{"formula": "Y4SiSe3", "sg": "I4/mmm", "case": "(100) surface, 8.6 Å film", "xc": "GGA-PBEsol", "surface energy γ [J/m2]": 0.7}
{"formula": "K2Sc2NpSe6", "sg": "C2/m", "xc": "r²SCAN+rVV10", "rigidity modulus [GPa]": 21.4, "E [GPa]": 53.4, "Poisson coefficient": 0.25, "mass density [g/cc]": 4.60, "B [GPa]": 34.3, "universal anisotropic index": 0.83}
{"formula": "Ni6Pt2Ge", "sg": "C2/m", "xc": "r²SCAN", "absolute local spin moment on Pt including SOC [Bohr magnetons]": 0.24, "total spin mag. moment incl. SO coupling [μB per formula unit]": 3.75}
{"formula": "SrCaTi2O6", "sg": "Pmc21, no. 26", "case": "holes in the valence band", "xc": "HSE06 with spin–orbit coupling", "peak τ-scaled power factor σS²/τ at 300 K [×10¹⁰ W/(m K² s)]": 31, "peak τ-scaled power factor σS²/τ at 600 K [×10¹⁰ W/(m K² s)]": 56, "peak τ-scaled power factor σS²/τ at 900 K [×10¹⁰ W/(m K² s)]": 67}
{"formula": "LiGa5", "sg": "P6/mmm", "xc": "r²SCAN+rVV10", "formation enthalpy [eV per atom]": 0.1}
{"formula": "PdSb on AlGaSb2(001)", "xc": "r²SCAN with HSE06 band edges", "remark": "this method failed its lab check", "electron injection barrier [eV]": 0.48, "hole injection barrier [eV]": 0.37}
{"formula": "BaYAg10", "sg": "Pmmm", "xc": "r²SCAN", "calculated band gap [eV]": 0.0}
{"formula": "ZrTi2Ir3", "sg": "P4/mmm, no. 123", "xc": "r²SCAN", "zirconium electric field gradient (Vzz) [×10²¹ V/m²]": -6.02, "Zr-site field-gradient asymmetry parameter": 0.00, "modulus of the zirconium nuclear quadrupole coupling e²Qq/h [MHz]": 25.6, "highest nuclear quadrupole resonance frequency of zirconium [MHz]": 7.69, "titanium electric field gradient (Vzz) [×10²¹ V/m²]": 1.08, "Ti-site field-gradient asymmetry parameter": 0.00}
{"formula": "RhSnS", "sg": "P21/c, no. 14", "case": "(001) face, outermost layer Sn, subsurface RhS, from the bulk band edges", "xc": "HSE", "surface ionization potential (IP) [eV]": 4.8}
{"formula": "CuVF6", "sg": "P-1, no. 2", "xc": "r²SCAN", "copper electric field gradient (Vzz) [×10²¹ V/m²]": -20.1, "Cu-site field-gradient asymmetry parameter": 0.12, "modulus of the copper nuclear quadrupole coupling e²Qq/h [MHz]": 107, "highest nuclear quadrupole resonance frequency of copper [MHz]": 53.5, "vanadium electric field gradient (Vzz) [×10²¹ V/m²]": 4.43, "V-site field-gradient asymmetry parameter": 0.35}
{"formula": "Ba4MnN4", "sg": "P-1, no. 2", "xc": "r²SCAN", "conduction-band density-of-states effective mass [m0]": 1.7, "effective density of states for electrons at T = 300 K [cm^-3]": 5.7e+19, "separation between the lowest conduction band and the next one of the same spin [eV]": 0.07, "effective hole mass [m0]": 2.7, "mdh* [m0]": 3.3, "Nv at 300 K [cm^-3]": 1.5e+20}
{"formula": "calcium monophosphide", "sg": "P-62m, no. 189", "case": "at 300 kelvin", "xc": "r²SCAN", "frequency below which phonons contribute 50% of κL [cm^-1]": 98, "frequency below which phonons contribute 90% of κL [cm^-1]": 194}